Within r2SCAN, YLu3Sb2S2 [Cm] is found to have a unit cell volume (Z = 2) of 382.8 Å³.

Within PBE+D3(BJ), MoPI [P-6m2] is found to have a unit cell volume (Z = 2) of 119.3 Å³.

Within PBEsol, Cs$_{2}$TeBr$_{4}$I$_{2}$ [I4/mmm] is found to have a unit cell volume of 692.6 Å³ and a number of atoms in the cell of 18.

Within PET-MAD-S 1.6 (machine-learned potential), CsRbTe [F$\bar{4}$3m] is found to have a unit cell volume (Z = 4) of 669.2 Å³.

Within PET-OMat-S (machine-learned potential), CoCuIn$_{3}$ [P3m1] is found to have a unit cell volume (5 atoms) of 93.41 Å³.

VRu$_{2}$Si [Fm$\bar{3}$m] was studied in LAK (remark: not the ground state), where its unit cell volume equals 212.0 Å³, its number of formula units Z equals 4 and its volume per atom equals 13.25 Å³.

Within PET-OMat-S (machine-learned potential), Ru5Co7 [P3m1] is found to have a unit cell volume of 146.7 Å³ and a number of atoms in the cell of 12.

TaRuPtCu [Pmmm] was studied in PBEsol, where its unit cell volume equals 56.68 Å³ and its number of formula units Z equals 1.

Within AM05, AuAl$_{5}$S$_{8}$ [F$\bar{4}$3m] is found to have a unit cell volume of 1036 Å³ and a number of formula units Z of 4.

Within r²SCAN+rVV10, K$_{5}$TlBi$_{4}$S$_{10}$ [R$\bar{3}$m] is found to have a unit cell volume (hexagonal axes) of 1586 Å³ and a number of formula units Z of 3.

Sc₃PbN [Pm3̄m] was studied in PBE, where its unit cell volume equals 90.55 Å³ and its number of atoms in the cell equals 5.

SrCuSe$_{2}$ [Cmcm] was studied in SevenNet-l3i5 (machine-learned potential), where its unit cell volume equals 428.4 Å³ and its number of atoms in the cell equals 16.

Within PBE, LiMgPdSn-type TiFeCoAl is found to have a unit cell volume (Z = 4) of 195.7 Å³.

4H-SiC was studied in r2SCAN, where its unit cell volume (8 atoms) equals 82.32 Å³.

CoO2 [Pnnm] was studied in r²SCAN+U+rVV10, where its unit cell volume equals 49.68 Å³ and its number of formula units Z equals 2.

Within r2SCAN, K$_{2}$SnTe$_{3}$ [Cmce] is found to have a unit cell volume of 1781 Å³, a number of formula units Z of 8 and a volume per atom of 37.11 Å³.

Sb$_{2}$AlP$_{3}$ [I$\bar{4}$m2] was studied in PET-OMAD-S (machine-learned potential), where its unit cell volume equals 297.5 Å³ and its number of atoms in the cell equals 12.

Zr$_{3}$Te$_{4}$ [C2/m] was studied in r²SCAN+rVV10, where its unit cell volume equals 381.1 Å³ and its number of atoms in the cell equals 14.

Fe$_{3}$Sn [Fm$\bar{3}$m] was studied in MACE-MPA-0 (machine-learned potential), where its unit cell volume equals 218.5 Å³ and its number of formula units Z equals 4.

Within HSE06, CuMg2InSe4 [Pmn21] is found to have a unit cell volume (Z = 2) of 411.2 Å³ and a volume per atom of 25.70 Å³.

Within r2SCAN, PtCdSeTe [P4/mmm] is found to have a unit cell volume (4 atoms) of 88.99 Å³ and a volume per atom of 22.25 Å³.

Within PBEsol, SrPdGa [P$\bar{6}$2m] is found to have a unit cell volume of 193.4 Å³ and a number of atoms in the cell of 9.

Within PBEsol, BaSrZnTeO$_{6}$ [Cm] is found to have a unit cell volume (Z = 2) of 259.1 Å³ and a volume per atom of 12.95 Å³.

Within PBEsol, LaZrN$_{2}$ [R$\bar{3}$m] is found to have a unit cell volume (hexagonal axes) of 171.1 Å³ and a number of formula units Z of 3.

Within r2SCAN, Pd$_{12}$P$_{11}$S$_{13}$ [P1] is found to have a unit cell volume of 675.7 Å³ and a number of atoms in the cell of 36.

SrZnSnSe$_{4}$ [I222] was studied in r²SCAN+rVV10, where its unit cell volume (Z = 2) equals 385.7 Å³ and its volume per atom equals 27.55 Å³.

Within PBEsol, Cu4Bi [I4/m] is found to have a unit cell volume (10 atoms) of 145.9 Å³.

Within PBEsol, GaAlAsSb [Pmc21] is found to have a unit cell volume (8 atoms) of 206.2 Å³.

KCuMnSe$_{2}$ [I$\bar{4}$m2] was studied in r²SCAN+rVV10, where its unit cell volume (10 atoms) equals 222.7 Å³.

Ca2TiPbO6 [Fm-3m] was studied in rSCAN, where its unit cell volume equals 520.3 Å³, its number of formula units Z equals 4 and its volume per atom equals 13.01 Å³.

Within SevenNet-0 (machine-learned potential), rock-salt ScSb is found to have a unit cell volume of 206.8 Å³ and a number of atoms in the cell of 8.

Within r²SCAN+D3(BJ), Sc3SnP2 [P63/mmc] is found to have a unit cell volume (12 atoms) of 245.2 Å³ and a volume per atom of 20.43 Å³.